{"formula": "C26H24CdF2N8O10", "sg": "P-1", "xc": "r2SCAN+rVV10", "number of 4d electrons per cadmium atom in filled states": 10, "VBM-referenced center of mass of the occupied Cd 4d partial DOS [eV]": -5.94, "number of 2p electrons per carbon atom in filled states": 2.5, "VBM-referenced center of mass of the occupied C 2p partial DOS [eV]": -5.12, "number of 2p electrons per oxygen atom in filled states": 4.8, "VBM-referenced center of mass of the occupied O 2p partial DOS [eV]": -3.29}
{"formula": "La4HfAs5", "sg": "I4", "xc": "r2SCAN+rVV10", "number of 4p electrons per arsenic atom in filled states": 3.8, "occupied As 4p band center relative to the Fermi level [eV]": -2.58}
{"formula": "monoclinic Ta3TeBr7", "sg": "Cm, monoclinic", "xc": "r2SCAN+rVV10", "number of 4p electrons per bromine atom in filled states": 5.2, "VBM-referenced center of mass of the occupied Br 4p partial DOS [eV]": -4.00}
{"formula": "FeF2", "sg": "C2/m", "xc": "r2SCAN+U", "number of 3d electrons per iron atom in filled states": 6.1, "VBM-referenced center of mass of the occupied Fe 3d partial DOS [eV]": -3.28, "number of 2p electrons per fluorine atom in filled states": 5.7, "VBM-referenced center of mass of the occupied F 2p partial DOS [eV]": -5.37}